First-principles data

Ba2TeSe4 (space group P2_1/m) by r2SCAN+rVV10 shifted to the HSE06 gap -> theoretical onset–gap separation (E_onset − E_gap) 0.18 eV, threshold energy for direct absorption of 10 per micrometer 1.91 eV, direct absorption coefficient at 589 nm 23 per μm, theoretical maximum power conversion efficiency of a 0.5 μm thick solar cell from direct absorption 26.6 %
RbTmTe4 (rubidium thulium telluride) (space group P4/nbm) by r2SCAN+rVV10 shifted to the HSE06 gap (remark: 4f levels left out) -> theoretical onset–gap separation (E_onset − E_gap) 1.27 eV, threshold energy for direct absorption of 10 per micrometer 1.95 eV, direct absorption coefficient at 589 nm 14 per μm, theoretical maximum power conversion efficiency of a 0.5 μm thick solar cell from direct absorption 5.1 %
LiMgIrO4 (lithium magnesium iridium oxide) (space group Imma) by r2SCAN shifted to the HSE06 gap -> theoretical onset–gap separation (E_onset − E_gap) 0.36 eV, threshold energy for direct absorption of 10 per micrometer 2.66 eV, direct absorption coefficient at 589 nm 0.00 per μm, theoretical maximum power conversion efficiency of a 0.5 μm thick solar cell from direct absorption 13.6 %
PdIr2S4 (palladium iridium sulfide) (space group Pnma) by r2SCAN shifted to the HSE06 gap -> theoretical onset–gap separation (E_onset − E_gap) 0.25 eV, threshold energy for direct absorption of 10 per micrometer 1.66 eV, direct absorption coefficient at 589 nm 23 per μm, theoretical maximum power conversion efficiency of a 0.5 μm thick solar cell from direct absorption 25.2 %
MnInTiTe3 (space group P21/m) by r2SCAN+rVV10 shifted to the HSE06 gap -> theoretical onset–gap separation (E_onset − E_gap) 0.08 eV, threshold energy for direct absorption of 10 per micrometer 1.29 eV, direct absorption coefficient at 589 nm 30 per μm, theoretical maximum power conversion efficiency of a 0.5 μm thick solar cell from direct absorption 24.0 %
TlAgTeBr6 (space group P312) by r2SCAN shifted to the HSE06 gap + spin-orbit coupling -> theoretical onset–gap separation (E_onset − E_gap) 0.28 eV, threshold energy for direct absorption of 10 per micrometer 2.64 eV, direct absorption coefficient at 589 nm 0.00 per μm, theoretical maximum power conversion efficiency of a 0.5 μm thick solar cell from direct absorption 14.1 %
SrAgPoF (space group P4/nmm) by r2SCAN shifted to the HSE06 gap + spin-orbit coupling -> theoretical onset–gap separation (E_onset − E_gap) 0.09 eV, threshold energy for direct absorption of 10 per micrometer 2.28 eV, direct absorption coefficient at 589 nm 7.8 per μm, theoretical maximum power conversion efficiency of a 0.5 μm thick solar cell from direct absorption 21.2 %
La2AgAlTe5 (space group Cmc21) by r2SCAN+rVV10 shifted to the HSE06 gap -> theoretical onset–gap separation (E_onset − E_gap) 0.18 eV, threshold energy for direct absorption of 10 per micrometer 2.28 eV, direct absorption coefficient at 589 nm 8.5 per μm, theoretical maximum power conversion efficiency of a 0.5 μm thick solar cell from direct absorption 27.9 %
Rb2NiP2 (rubidium nickel phosphide) (space group Cmcm) by r2SCAN+rVV10 shifted to the HSE06 gap -> theoretical onset–gap separation (E_onset − E_gap) 0.42 eV, threshold energy for direct absorption of 10 per micrometer 2.51 eV, direct absorption coefficient at 589 nm 0.48 per μm, theoretical maximum power conversion efficiency of a 0.5 μm thick solar cell from direct absorption 15.9 %
Ca3P2 (tricalcium diphosphide) (space group C2/m) by r2SCAN+rVV10 shifted to the HSE06 gap -> theoretical onset–gap separation (E_onset − E_gap) 0.29 eV, threshold energy for direct absorption of 10 per micrometer 2.90 eV, direct absorption coefficient at 589 nm 0.00 per μm, theoretical maximum power conversion efficiency of a 0.5 μm thick solar cell from direct absorption 8.1 %
Ba2CuCr2F14 (barium copper chromium fluoride) (space group C2/c) by r2SCAN+U shifted to the HSE06 gap -> theoretical onset–gap separation (E_onset − E_gap) 0.03 eV, threshold energy for direct absorption of 10 per micrometer 2.12 eV, direct absorption coefficient at 589 nm 0.00 per μm
Na2SeS (space group P-6m2) by r2SCAN shifted to the HSE06 gap -> theoretical onset–gap separation (E_onset − E_gap) 0.02 eV, threshold energy for direct absorption of 10 per micrometer 3.20 eV, direct absorption coefficient at 589 nm 2.9 per μm, theoretical maximum power conversion efficiency of a 0.5 μm thick solar cell from direct absorption 25.8 %
KAgCoCl6 (potassium silver cobalt chloride) (space group C2) by r2SCAN+U+rVV10 shifted to the HSE06 gap -> theoretical onset–gap separation (E_onset − E_gap) 0.20 eV, threshold energy for direct absorption of 10 per micrometer 1.96 eV, direct absorption coefficient at 589 nm 20 per μm, theoretical maximum power conversion efficiency of a 0.5 μm thick solar cell from direct absorption 28.8 %
FeVO3 (space group P21/c) by r2SCAN+U shifted to the HSE06 gap -> theoretical onset–gap separation (E_onset − E_gap) 0.07 eV, threshold energy for direct absorption of 10 per micrometer 2.18 eV, direct absorption coefficient at 589 nm 4.5 per μm, theoretical maximum power conversion efficiency of a 0.5 μm thick solar cell from direct absorption 21.0 %
RePO5 (space group C2/c) by r2SCAN shifted to the HSE06 gap -> theoretical onset–gap separation (E_onset − E_gap) 0.08 eV, threshold energy for direct absorption of 10 per micrometer 1.18 eV, theoretical maximum power conversion efficiency of a 0.5 μm thick solar cell from direct absorption 30.3 %
K2AgAlAs2 (potassium silver aluminum arsenide) (space group Ibam) by r2SCAN+rVV10 shifted to the HSE06 gap -> theoretical onset–gap separation (E_onset − E_gap) 0.24 eV, threshold energy for direct absorption of 10 per micrometer 2.61 eV, direct absorption coefficient at 589 nm 3.6 per μm, theoretical maximum power conversion efficiency of a 0.5 μm thick solar cell from direct absorption 25.3 %